[r²SCAN] Na₂CuAs (#63), 300 K: lattice thermal conductivity = 2.2 W/(m·K), lattice thermal conductivity κl in the absence of isotopic disorder = 2.2 W/(m·K), lattice thermal conductivity κL for 100 nm grains = 1.8 W/(m·K), phononic thermal diffusivity = 1.1 mm²/s, constant-volume heat capacity = 1.91 MJ/(m³ K), specific-heat-weighted anharmonic phonon linewidth in percent of frequency = 2.6
[r2SCAN+U] Na2VOF4 (C2/c), at 300 K: lattice thermal conductivity = 1.2 W/(m·K), lattice thermal conductivity κl in the absence of isotopic disorder = 1.2 W/(m·K), lattice thermal conductivity κL for 100 nm grains = 1.2 W/(m·K), phononic thermal diffusivity = 0.46 mm²/s, constant-volume heat capacity = 2.67 MJ/(m³ K), specific-heat-weighted anharmonic phonon linewidth in percent of frequency = 7.1